Simulation summary

monoclinic ZrS3 (001)/trigonal GeO2 (10-10) | r2SCAN+rVV10 | W_sep 0.257 J/m^2 | smallest cross-interface atomic separation 2.29 angstrom